1. intermetallic FePt2 [No. 139]: DFT-PBEsol self-consistent anisotropy field in PBEsol 27.8 T, self-consistent magnetic hardness κ in PBEsol 3.73, self-consistent bound on the energy product in PBEsol 198 kJ/m³, magnetisation μ0M in PBEsol 1.00 T